DFT results

HgZn4S3Se2 (Imm2) was studied in DFT (PBEsol), where its unit cell volume (20 atoms) equals 432.9 Å³.
LaRhGe3 (Fmm2) was studied in hybrid DFT (HSE06), where its unit cell volume (Z = 4) equals 392.9 Å³ and its volume per atom equals 19.64 Å³.